Task: estimate the r²SCAN result for Ca11LaYPd11F72 (P1).
Answer: volume of the unit cell (Z = 1) 1366 Å³ and volume per atom 14.23 Å³

Task: estimate the PET-MAD-S 1.6 (machine-learned potential) result for Sr4S3 (R-3m).
Answer: conventional cell volume (hexagonal axes, Z = 3) 668.4 Å³

Task: estimate the r²SCAN result for LaAgF4 (P4/mmm).
Answer: volume of the conventional unit cell 95.58 Å³ and number of formula units Z 1

Task: estimate the HSE06+D3(BJ) result for beta-GaS.
Answer: unit cell volume (8 atoms) 166.3 Å³

Task: estimate the LDA result for Cs2AlGaS4 (C2).
Answer: unit cell volume 454.8 Å³ and number of formula units Z 2

Task: estimate the PBEsol result for Fe5Co6Pt2Ni (P4mm).
Answer: conventional cell volume (14 atoms) 160.9 Å³

Q: What does r²SCAN give for Rb4AgI5 (Immm)?
A: The volume of the conventional unit cell is 904.1 Å³, the number of atoms in the cell is 20 and the volume per atom is 45.21 Å³.

Task: estimate the r2SCAN+rVV10 result for LiMgGaAs2 (Fdd2).
Answer: conventional cell volume 835.2 Å³ and number of formula units Z 8

Task: estimate the MACE-MPA-0 (machine-learned potential) result for Ba2CaScTi2O9 (P-3m1).
Answer: cell volume 198.2 Å³ and number of formula units Z 1

Q: What does HSE06+D3 give for AgCuMgSiTe4 (I-4)?
A: The unit cell volume (16 atoms) is 448.3 Å³.

Task: estimate the PBEsol result for TlNaO (P4/nmm).
Answer: cell volume (Z = 2) 120.7 Å³

Q: What does PBEsol give for Ru3Co6Cu5 (P3m1)?
A: The unit cell volume (14 atoms) is 161.1 Å³.

Q: What does r²SCAN give for SrSnC (Cmcm)?
A: The unit cell volume is 1204 Å³ and the number of formula units Z is 16.

Task: estimate the r2SCAN+D4 result for C3H6Te (P21/c).
Answer: unit cell volume (40 atoms) 452.1 Å³ and volume per atom 11.30 Å³

Task: estimate the r²SCAN result for PdPt3Si4 (Cc).
Answer: unit cell volume (32 atoms) 479.7 Å³

Task: estimate the LDA result for ScGe2SbTe5 (P3m1).
Answer: volume of the unit cell (Z = 1) 252.1 Å³

Q: What does PBE give for rock-salt TaC (Fm-3m)?
A: The unit cell volume is 89.60 Å³ and the number of formula units Z is 4.

Task: estimate the PET-OMat-S (machine-learned potential) result for Ba2BiNbO6 (P4/mmm).
Answer: volume of the unit cell (Z = 1) 163.9 Å³

Q: What does r2SCAN+D3(BJ)-ATM give for Ag2ZnSiSe2S2 (C2)?
A: The conventional cell volume (Z = 2) is 352.8 Å³.

Q: What does PBE give for orthorhombic OsB2?
A: The volume of the unit cell (6 atoms) is 55.44 Å³.

Q: What does PBE give for SrPd2As2 (I4/mmm)?
A: The conventional cell volume is 204.3 Å³ and the number of formula units Z is 2.

Q: What does PBEsol give for AgOF (C2/m)?
A: The unit cell volume is 170.9 Å³ and the number of formula units Z is 4.

Q: What does r²SCAN give for VNi12Zn3 (P4/mmm)?
A: The volume of the conventional unit cell (Z = 1) is 175.4 Å³.

Task: estimate the PBE result for Nb3MoN4 (Pm-3m).
Answer: volume of the conventional unit cell 85.11 Å³, number of atoms in the cell 8 and volume per atom 10.64 Å³

Q: What does PBE give for La2Ni2In (P4/mbm)?
A: The unit cell volume is 228.4 Å³ and the number of atoms in the cell is 10.

Task: estimate the r²SCAN result for CsMnBr3 (Pm-3m).
Answer: unit-cell volume 156.3 Å³ and number of atoms in the cell 5

Q: What does PBEsol give for YAlF6 (Fm-3m)?
A: The unit cell volume (Z = 4) is 501.2 Å³.

Task: estimate the r²SCAN result for IrNb15N16 (Fmm2).
Answer: unit-cell volume 1371 Å³ and number of formula units Z 4

Q: What does r²SCAN give for ZnMn2SnO6 (R3)?
A: The volume of the unit cell (hexagonal axes, Z = 3) is 322.9 Å³.

Task: estimate the MACE-MPA-0 (machine-learned potential) result for C15 Laves phase BaRh2.
Answer: cell volume 499.9 Å³, number of formula units Z 8 and volume per atom 20.83 Å³

Q: What does rev-vdW-DF2 give for Hf2ZrS4Se2 (Cm)?
A: The unit cell volume is 418.9 Å³ and the number of atoms in the cell is 18.

Q: What does LDA give for β1-NiZn (P4/mmm)?
A: The cell volume V (2 atoms) is 22.03 Å³.